Computed values

crystal, symmetry, case, theory, remark, result
TiSn3O8, Immm, at 600 K, DFT-r2SCAN, -, size of cubic forces relative to harmonic forces in per cent for classical thermal motion 20; Γ_4ph as a percentage of Γ_total for heat-carrying phonons 8; Wigner coherence term as a percentage of total κ_L 7
BaAu3Sb, Cmcm, -, r²SCAN+rVV10, -, mean Bader effective charge Q_B of Ba 1.39 e; mean Bader effective charge Q_B of Au -0.50 e; mean Bader effective charge Q_B of Sb 0.11 e
Ta3Mn, Immm, -, DFT-r2SCAN, -, Ta 5d PDOS at E_F (states/eV/Ta atom) 0.56; Mn 3d PDOS at E_F (states/eV/Mn atom) 0.37
Ca4YIn5, P4/mmm, -, DFT-r2SCAN, -, shear elastic modulus 23.9 GPa; Young's modulus (Y) 60.2 GPa; Poisson's ratio ν 0.26; density 4.90 g/cc; K 41.6 GPa; universal elastic anisotropy (A_U) 2.9
CuP3O9, P212121, -, DFT-HSE06, -, calculated minimum direct band gap 2.31 eV
Li2ZnIn2Se4S, Cm, -, LMBJ, -, direction-averaged hole mass m_h (harmonic mean) 0.625 m0
calcite-type InBO3, R-3c, -, DFT-r2SCAN, -, "orientation-averaged linear expansion coefficient α(300 K) 4.9 10⁻⁶/K; mean CLTE, 300 K to 1000 K 6.2 10⁻⁶/K; coefficient of thermal expansion at 300 K in the full quasiharmonic approximation 5.0 10⁻⁶/K; Grüneisen parameter γ at 300 K 0.96; isochoric temperature derivative of pressure at 300 K 2.4 MPa/K; zero-point volume expansion 0.72 % of volume"
La3Pd4Zn4, Immm, -, DFT-r2SCAN, -, reflectivity (450 nm) 45 %; reflectivity (550 nm) 52 %; reflectivity (633 nm) 61 %; reflectivity (650 nm) 61 %
VH2(111)/Li3Sb(111) stack, -, -, r²SCAN+rVV10 with HSE06 band edges, this method failed a lab check: a barrier's change between two metals on one substrate, electron Schottky barrier 0.982 eV; hole Schottky barrier 0.0467 eV
C7H12AgBrN2O7S, P-1, -, r²SCAN+rVV10, -, mean Bader effective charge Q_B of Ag 0.60 e; mean Bader effective charge Q_B of C 0.31 e; mean Bader effective charge Q_B of O -1.31 e; mean Bader effective charge Q_B of N -1.16 e; mean Bader effective charge Q_B of H 0.45 e; mean Bader effective charge Q_B of S 3.41 e
Ir2MoIn, P4/mmm, -, DFT-r2SCAN, -, density of states at the Fermi level with spin-orbit coupling 0.49 per eV per atom
filled skutterudite SrRu4Sb12, -, -, DFT-r2SCAN, -, density of states at the Fermi energy 0.43 per eV per atom
BaFe2S3, Pm, -, r²SCAN shifted to the HSE06 gap, -, "principal index of refraction at λ = 589 nm with vibration direction 35° from c 2.76; RI at 589 nm (vibration direction 51° from a) 3.70; n (E ∥ b, λ = 589 nm) 3.83"
Y2IrPtAl4, Amm2, -, DFT-r2SCAN, -, unscreened free-carrier plasma energy ħω_p 3.93 eV; smallest eigenvalue of the unscreened plasma frequency tensor 3.19 eV; energy of the lowest-lying plasmon 15.40 eV; plasmonic figure of merit −ε′/ε″ at 633 nm 0.10; total solar absorptance of an opaque surface 45 %; visible light transmittance of a 10 nm film 27 %
RhTeS2, C2/m, +0.8% (001) biaxial strain, DFT-r2SCAN, without LO-TO splitting, maximum zone-center phonon frequency (no LO-TO splitting) 357 cm⁻¹
wolframite-type GaTaO4, P2/c, +1% uniaxial strain along [100], DFT-r2SCAN, -, first-shell Ga bond distance (max.) 2.046 Å; average lateral strain -0.356 %